Dy$_{2}$MgGe$_{2}$ in P4/mbm by DFT-r2SCAN → energy above the convex hull 0.0 meV atom⁻¹, density of states at the Fermi level 0.26 per eV per atom, bare electronic specific heat coefficient γ 3.00 mJ/(mol K²), ρ$_{calc}$ 7.42 g/cm^3
NaLaGa4 in P-6m2 by DFT-r2SCAN → energy above the convex hull 5 meV atom⁻¹, atomization energy per atom 3.25 eV atom⁻¹, density of states at the Fermi level 0.04 per eV per atom, bare electronic specific heat coefficient γ 0.66 mJ/(mol K²), ρ$_{calc}$ 5.76 g/cm^3
ZrMoGe(001) in Pnma, thickness t = 4.1 Å by PBEsol+DMFT → γ 8.433 mJ/(mol K²)
Ti2CrIr in Fm-3m by DFT-r2SCAN → energy above the convex hull 7 meV atom⁻¹, atomization energy per atom 5.57 eV atom⁻¹, density of states at the Fermi level 0.66 per eV per atom, bare electronic specific heat coefficient γ 6.20 mJ/(mol K²), ρ$_{calc}$ 9.79 g/cm^3, DFT+SOC formation energy -0.581 eV atom⁻¹
a-GeTeSe (atomic ratio Ge:Te:Se = 48:29:23) by r2SCAN+rVV10 (remark: a learned potential made the glass) → S$_{vib}$ at T = 300 K 5.23 k_B per atom, zero-point energy 22.9 meV atom⁻¹
BaSbF5 in Pbcm by DFT-r2SCAN → constant-volume heat capacity at 50 K 48.3 J/(mol K), constant-volume heat capacity at 100 K 92.4 J/(mol K), constant-volume heat capacity at 200 K 137.9 J/(mol K), constant-volume heat capacity at 298 K 155.4 J/(mol K), constant-volume heat capacity at 600 K 169.4 J/(mol K), constant-volume heat capacity at 1000 K 172.9 J/(mol K)
ScHfCoNi in F$\bar{4}$3m by DFT-r2SCAN → energy above the convex hull 66 meV atom⁻¹, atomization energy per atom 5.32 eV atom⁻¹, density of states at the Fermi level 0.70 per eV per atom, bare electronic specific heat coefficient γ 6.60 mJ/(mol K²), ρ$_{calc}$ 8.97 g/cm^3, DFT+SOC formation energy -0.379 eV atom⁻¹
Cu8Zn2Ga in C2/m by DFT-r2SCAN → energy above the convex hull 8 meV atom⁻¹, atomization energy per atom 3.44 eV atom⁻¹, density of states at the Fermi level 0.27 per eV per atom, bare electronic specific heat coefficient γ 7.2 mJ/(mol K²), ρ$_{calc}$ 8.88 g/cm^3
MnAu$_{4}$Zn$_{3}$ in I4/mmm by DFT-r2SCAN → energy above the convex hull 8 meV atom⁻¹, atomization energy per atom 2.92 eV atom⁻¹, density of states at the Fermi level 0.26 per eV per atom, bare electronic specific heat coefficient γ 4.96 mJ/(mol K²), ρ$_{calc}$ 13.63 g/cm^3, DFT+SOC formation energy -0.261 eV atom⁻¹
MgRuZn in Amm2 by PBEsol+DMFT → γ 8.217 mJ/(mol K²)
InMoO$_{4}$ in P2$_{1}$/c by r2SCAN+U → vibrational entropy at 50 K 6.6 J/(mol K), vibrational entropy at 100 K 26.4 J/(mol K), vibrational entropy at 200 K 72.6 J/(mol K), vibrational entropy at 298 K 113.4 J/(mol K), vibrational entropy at 600 K 203.4 J/(mol K), vibrational entropy at 1000 K 276.0 J/(mol K)
a-InTeSeS (atomic ratio In:Te:Se:S = 12:71:6:11) by r2SCAN+rVV10 (remark: a learned potential made the glass; the alloy has partly unmixed) → S$_{vib}$ at T = 300 K 5.77 k_B per atom, zero-point energy 19.8 meV atom⁻¹
CaMg$_{14}$Sb in Amm2 by DFT-r2SCAN → energy above the convex hull 109 meV atom⁻¹, atomization energy per atom 1.84 eV atom⁻¹, density of states at the Fermi level 0.38 per eV per atom, bare electronic specific heat coefficient γ 14.4 mJ/(mol K²), ρ$_{calc}$ 2.22 g/cm^3, DFT+SOC formation energy -0.058 eV atom⁻¹
SrAuZn11 in C2/m by DFT-r2SCAN → energy above the convex hull 86 meV atom⁻¹, atomization energy per atom 1.82 eV atom⁻¹, density of states at the Fermi level 0.33 per eV per atom, bare electronic specific heat coefficient γ 10.0 mJ/(mol K²), ρ$_{calc}$ 7.88 g/cm^3, DFT+SOC formation energy -0.177 eV atom⁻¹
ZrNbB metallic glass (atomic ratio Zr:Nb:B = 53:22:25) by DFT-r2SCAN (remark: a learned potential made the glass) → density of states at the Fermi level 0.79 per eV per atom, unrenormalised electronic heat capacity coefficient 2.3 ×10⁻⁴ k_B/K per atom
TlPbZrTaO$_{6}$ in Aem2, element: Zr by r2SCAN, harmonic → edge wavenumber ratio ν$_{high}$/ν$_{low}$ for the first gap in the r2SCAN lattice vibration spectrum (1 in the absence of a gap) 1.03, r2SCAN ZPE 51.6 meV atom⁻¹, r2SCAN vibrational entropy at 298 K 278 J/(mol K), zirconium phonon band centre ω$_{av}$ (r2SCAN) 213 cm⁻¹, ⟨F⟩_Zr (r²SCAN) 294 N/m, r2SCAN rms vibrational amplitude of Zr per Cartesian direction at 0 K 0.0331 Å
B1 rubidium iodide (RbI) by DFT-PBEsol → isotropically averaged linear thermal expansion coefficient (TEC) at 300 K 41.41 ppm/K, mean Gruneisen parameter ⟨γ⟩ (300 K) 1.622, C$_{P}$(T = 300 K) 52.54 J/(mol K), entropy at 298.15 K 118.24 J/(mol K); vs observed: linear thermal expansion coefficient = 43 10⁻⁶/K (NaCl type), Grüneisen parameter = 1.511 (rock salt, single crystal, 298 K), heat capacity = 53.18 J/(mol K) (298 K), standard entropy = 118 J/(mol K) (cubic, 298 K)
TaV2S4Se2 in P3m1 by PBEsol+DMFT → γ 34.128 mJ/(mol K²)
Ta$_{2}$NbC$_{2}$ in C2/c by PBEsol+DMFT → γ 4.185 mJ/(mol K²)
Ni$_{3}$B (trinickel boride) in Pnma by DFT-r2SCAN → λ 0.20, relative contribution of the three lowest phonon branches to λ 15 %, superconducting transition temperature 0.00 K, anisotropic T$_{c}$ 0.00 K, phonon-enhanced Sommerfeld coefficient 7.1 mJ/(K² mol of formula units), spin-summed density of states at the Fermi energy 0.63 per eV per atom; vs observed: Sommerfeld coefficient = 11.2 mJ/(mol K²) (single crystal)
Ta$_{5}$GaSi$_{2}$ in I4/mcm by DFT-r2SCAN → energy above the convex hull 0.0 meV atom⁻¹, atomization energy per atom 7.09 eV atom⁻¹, density of states at the Fermi level 0.20 per eV per atom, bare electronic specific heat coefficient γ 3.84 mJ/(mol K²), ρ$_{calc}$ 13.31 g/cm^3, DFT+SOC formation energy -0.615 eV atom⁻¹
ordered Ag$_{2}$Te$_{0.5}$Se$_{0.5}$ in Amm2 by DFT-r2SCAN → energy above the convex hull 30 meV atom⁻¹, atomization energy per atom 2.80 eV atom⁻¹, density of states at the Fermi level 0.012 per eV per atom, bare electronic specific heat coefficient γ 0.09 mJ/(mol K²), ρ$_{calc}$ 7.75 g/cm^3, DFT+SOC formation energy -0.083 eV atom⁻¹
Mg$_{2}$Zn in I4/mcm by DFT-r2SCAN → energy above the convex hull 5 meV atom⁻¹, atomization energy per atom 1.71 eV atom⁻¹, density of states at the Fermi level 0.37 per eV per atom, bare electronic specific heat coefficient γ 2.61 mJ/(mol K²), ρ$_{calc}$ 3.25 g/cm^3
Ni$_{2}$PtSn$_{6}$ in P$\bar{3}$1m by DFT-r2SCAN → energy above the convex hull 121 meV atom⁻¹, atomization energy per atom 3.96 eV atom⁻¹, density of states at the Fermi level 0.48 per eV per atom, bare electronic specific heat coefficient γ 10.26 mJ/(mol K²), ρ$_{calc}$ 8.45 g/cm^3, DFT+SOC formation energy -0.110 eV atom⁻¹
Sr$_{2}$PtZnN in P2$_{1}$/m by DFT-r2SCAN → energy above the convex hull 74 meV atom⁻¹, atomization energy per atom 3.81 eV atom⁻¹, density of states at the Fermi level 0.36 per eV per atom, bare electronic specific heat coefficient γ 4.30 mJ/(mol K²), ρ$_{calc}$ 6.73 g/cm^3, DFT+SOC formation energy -0.681 eV atom⁻¹
ordered Ba$_{0.2}$Ca$_{0.8}$ in R$\bar{3}$m by DFT-r2SCAN → energy above the convex hull 21 meV atom⁻¹, density of states at the Fermi level 0.76 per eV per atom, bare electronic specific heat coefficient γ 1.80 mJ/(mol K²), ρ$_{calc}$ 2.10 g/cm^3
KSbO$_{2}$ in C2/c by DFT-r2SCAN → constant-volume heat capacity at 50 K 25.2 J/(mol K), constant-volume heat capacity at 100 K 48.8 J/(mol K), constant-volume heat capacity at 200 K 72.8 J/(mol K), constant-volume heat capacity at 298 K 84.4 J/(mol K), constant-volume heat capacity at 600 K 95.2 J/(mol K), constant-volume heat capacity at 1000 K 98.0 J/(mol K)
TlMnGeSe$_{3}$ in P2$_{1}$/m by r2SCAN+rVV10 → energy above the convex hull 56 meV atom⁻¹, atomization energy per atom 3.52 eV atom⁻¹, density of states at the Fermi level 0.33 per eV per atom, bare electronic specific heat coefficient γ 4.68 mJ/(mol K²), ρ$_{calc}$ 6.18 g/cm^3, DFT+SOC formation energy -0.494 eV atom⁻¹
YRu$_{2}$P$_{2}$ in I4/mmm, [100], [001] shear strain component = +3.38% by PBEsol+DMFT → γ 4.740 mJ/(mol K²)
RhCo$_{7}$ in Fm$\bar{3}$m by PBEsol+DMFT → γ 112.64 mJ/(mol K²)
Zr$_{6}$IrAu in I4/mmm by DFT-r2SCAN → energy above the convex hull 85 meV atom⁻¹, atomization energy per atom 5.98 eV atom⁻¹, density of states at the Fermi level 0.69 per eV per atom, bare electronic specific heat coefficient γ 13.04 mJ/(mol K²), ρ$_{calc}$ 9.33 g/cm^3, DFT+SOC formation energy -0.396 eV atom⁻¹
Zr$_{4}$In$_{2}$CO in P$\bar{3}$m1 by DFT-r2SCAN → energy above the convex hull 100 meV atom⁻¹, atomization energy per atom 5.90 eV atom⁻¹, density of states at the Fermi level 0.49 per eV per atom, bare electronic specific heat coefficient γ 9.28 mJ/(mol K²), ρ$_{calc}$ 7.23 g/cm^3